At the PBE level, orthorhombic Ta3LiB6 (Amm2) shows a volume of the conventional unit cell of 197.4 Å³, a number of atoms in the cell of 20 and a volume per atom of 9.870 Å³.

According to rev-vdW-DF2, SnSe2 (R-3m) has a cell volume (hexagonal axes) of 248.1 Å³ and a number of formula units Z of 3.

According to PBEsol, hexagonal CoTiGe (P-62m) has a unit cell volume (Z = 3) of 119.8 Å³.

At the r2SCAN level, tetragonal Ag6Sc2Mg3Ca (I4mm) shows a unit cell volume of 478.0 Å³, a number of formula units Z of 2 and a volume per atom of 19.91 Å³.

According to r2SCAN, tetragonal Ga2RhTa (P4/mmm) has a unit cell volume (Z = 1) of 59.48 Å³.

At the r2SCAN+rVV10 level, monoclinic Zn2PF (P21) shows a unit cell volume of 126.6 Å³ and a number of atoms in the cell of 8.

According to optB88-vdW, RuB (P-6m2) has a unit cell volume of 20.64 Å³ and a number of atoms in the cell of 2.

At the r2SCAN level, tetragonal Lu4SiSe3 (I4/mmm) shows a cell volume (16 atoms) of 358.9 Å³ and a volume per atom of 22.43 Å³.

According to r2SCAN+SOC, Ti2TaMo3 (Cmm2) has a unit-cell volume (12 atoms) of 195.0 Å³.

At the r2SCAN level, Zr3NbW2N6 (Cm) shows a unit cell volume of 275.8 Å³ and a number of atoms in the cell of 24.

According to r2SCAN, tetragonal InZr2HfC (P4/mmm) has a unit cell volume of 93.90 Å³ and a number of atoms in the cell of 5.

At the LDA level, monoclinic PbSn2Si (P21/m) shows a conventional cell volume of 241.3 Å³ and a number of atoms in the cell of 8.

According to r2SCAN, rhombohedral Co6Nb2Ta5 (R-3m) has a volume of the unit cell (hexagonal axes) of 552.6 Å³ and a number of atoms in the cell of 39.

At the CHGNet 0.3.0 (machine-learned potential) level, cubic Pd (Fm-3m) shows a unit cell volume (4 atoms) of 61.77 Å³.

According to r2SCAN, orthorhombic CuIrLa (Imma) has a unit cell volume of 220.1 Å³ and a number of atoms in the cell of 12.

According to r2SCAN+D3(BJ), trigonal AlInPAs (P3m1) has a cell volume of 95.60 Å³ and a number of formula units Z of 1.